Computed values

Formula & Space group & measured & Method & Result \\
\hline
CaTiO3 & R-3, no. 148 & CaTiO3 (orthorhombic, Pnma): longitudinal speed of sound = 8.84 km/s (polycrystal), transverse speed of sound = 5.07 km/s (polycrystal); CaTiO3 (perovskite, Pnma): Poisson's ratio = 0.25, Debye temperature = 750 K (from elastic constants, from room-temperature mean sound velocity) & PET-OMAD-S (machine-learned potential) & single-crystal elastic constant C44 58.14 GPa; isotropic Poisson ratio (VRH) 0.310; longitudinal wave velocity of the polycrystalline aggregate 7.700 km/s; polycrystalline transverse sound velocity 4.040 km/s; Debye temperature from elastic constants 588.9 K \\
WRu2Ag & Fm-3m, no. 225 & - & PBEsol & single-crystal elastic constant C44 147.4 GPa; isotropic Poisson ratio (VRH) 0.392 \\
2H delafossite CuInO2 & - & - & PET-OMAD-S (machine-learned potential) & single-crystal elastic constant C44 11.60 GPa; isotropic Poisson ratio (VRH) 0.390; longitudinal wave velocity of the polycrystalline aggregate 5.219 km/s; polycrystalline transverse sound velocity 2.219 km/s; Debye temperature from elastic constants 312.4 K \\
MoZr2C2N & P3m1 & - & PET-OMAD-S (machine-learned potential) & single-crystal elastic constant C44 177.6 GPa; isotropic Poisson ratio (VRH) 0.258; longitudinal wave velocity of the polycrystalline aggregate 7.723 km/s; polycrystalline transverse sound velocity 4.408 km/s; Debye temperature from elastic constants 645.4 K \\